Simulation summary

## monoclinic BaSiS3 [C2/m]
PBEsol results
V/N: 24 Å3/atom

## tetragonal InBa2O3Cl [P4/nmm]
r2SCAN results
V/N: 19 Å3/atom

## MgHg3S2Se2 [R3m], +2% biaxial strain in the (0001) plane
MACE-MPA-0 (machine-learned potential) results
V/N: 29 Å3/atom

## rhombohedral YPm3Cs4S8 [R-3m]
r2SCAN+rVV10 results
V/N: 30 Å3/atom

## orthorhombic W10S19 [Pmc21]
r2SCAN+rVV10 results
V/N: 18 Å3/atom

## CdGeBr4 [C2/m]
BEEF-vdW results
V/N: 33 Å3/atom

## monoclinic Ra2Rb2O3 [C2/m]
HSE06 results
V/N: 27 Å3/atom

## tetragonal MoHfZrN3 [I4mm]
r2SCAN results
V/N: 11 Å3/atom

## monoclinic VCsTe2 [C2/c]
PBEsol results
V/N: 37 Å3/atom

## trigonal NiCoTi [P-3m1]
r2SCAN results
V/N: 12 Å3/atom

## CsCl-type PdIn
PBEsol results
V/N: 17 Å3/atom

## Lu4N2O3 [C2/m]
PBEsol results
V/N: 14 Å3/atom